Calculated properties

formula & space group & theory & result \\
\hline
O1 Ru1 Ti2 & C2/m & DFT (r2SCAN) & conventional cell volume 1418 Å³; number of formula units Z 28; volume per atom 12.66 Å³ \\
Ag1 Ca1 Se4 Sr1 Y1 & P2/m & B1WC & conventional cell volume (Z = 1) 202.8 Å³; volume per atom 25.35 Å³ \\
Al2 Ga4 In1 N8 Sc1 & I$\bar{4}$m2 & MACE-MPA-0 (machine-learned potential) & conventional cell volume 391.4 Å³; number of formula units Z 2; volume per atom 12.23 Å³ \\
Ag1 Zn1 Zr1 & I4mm & AM05 & conventional cell volume 104.1 Å³; number of formula units Z 2; volume per atom 17.35 Å³ \\
Gd2 O5 Ta1 & C2/m & DFT (r2SCAN) & conventional cell volume (32 atoms) 449.6 Å³ \\
rock-salt KCl & Fm-3m & PET-OMAD-S (machine-learned potential) & conventional cell volume 243.2 Å³; number of atoms in the cell 8; volume per atom 30.40 Å³ \\
Cl4 Cs1 Li3 & Cmmm & r2SCAN+D3(BJ) & conventional cell volume 370.0 Å³; number of formula units Z 2 \\
W3Mo & R-3m & DFT-PBE & conventional cell volume (hexagonal axes) 192.4 Å³; number of formula units Z 3 \\
Hg1 S1 Se1 Zn1 & R3m & DFT-PBEsol & conventional cell volume (hexagonal axes) 284.8 Å³; number of formula units Z 3 \\
Fe1 Pt6 Y1 & P4/mmm & DFT (r2SCAN) & conventional cell volume 127.8 Å³; number of atoms in the cell 8; volume per atom 15.97 Å³ \\
gallium oxychloride & Pca2$_{1}$ & HSE06+D3 & conventional cell volume (Z = 4) 235.1 Å³; volume per atom 19.59 Å³ \\
As16 Ba7 Cu1 Fe8 O44 & Pm & r2SCAN+U & conventional cell volume (76 atoms) 1221 Å³ \\
H6 K2 Ni1 Pd1 & P$\bar{3}$m1 & DFT (r2SCAN) & conventional cell volume (10 atoms) 135.8 Å³; volume per atom 13.58 Å³ \\
Ag1 In1 Se3 Zr1 & P2$_{1}$/m & PET-MAD-S 1.6 (machine-learned potential) & conventional cell volume (12 atoms) 305.4 Å³; volume per atom 25.45 Å³ \\
In1 Ru2 W1 & P4/mmm & PET-OMat-S (machine-learned potential) & conventional cell volume 64.43 Å³; number of formula units Z 1; volume per atom 16.11 Å³ \\
Ge5 La5 Si2 & Cmcm & DFT (r2SCAN) & conventional cell volume (48 atoms) 1201 Å³ \\
Hg1 Li2 Si1 Te4 & I$\bar{4}$2m & SevenNet-0 (machine-learned potential) & conventional cell volume 495.2 Å³; number of formula units Z 2; volume per atom 30.95 Å³ \\
Ag1 K1 Se1 & Cmcm & DFT (r2SCAN) & conventional cell volume (12 atoms) 351.8 Å³ \\
AgCu2Al4 & Fmm2 & DFT (r2SCAN) & conventional cell volume (Z = 4) 410.0 Å³ \\
Gd1 Li1 O2 & R$\bar{3}$m & HSE12s & conventional cell volume (hexagonal axes, Z = 3) 187.1 Å³ \\
As3 Ga1 In3 Sb1 & Pmm2 & PET-OMat-S+D3(BJ) (machine-learned potential) & conventional cell volume (8 atoms) 229.3 Å³; volume per atom 28.67 Å³ \\
Al1 Ga3 In2 P6 & Cm & GFN1-xTB (tight binding) & conventional cell volume (24 atoms) 506.9 Å³; volume per atom 21.12 Å³ \\
Mo1 S6 Se2 Ta3 & Imm2 & r2SCAN+rVV10 & conventional cell volume 474.2 Å³; number of formula units Z 2 \\
As2 Cu1 Tb1 & P4/nmm & SevenNet-l3i5 (machine-learned potential) & conventional cell volume (8 atoms) 151.7 Å³ \\